DFT results

When Ac2AlTiO6 (I4/mmm) is calculated with r2SCAN+U, the conventional cell volume is 245.4 Å³, the number of formula units Z is 2 and the volume per atom is 12.27 Å³.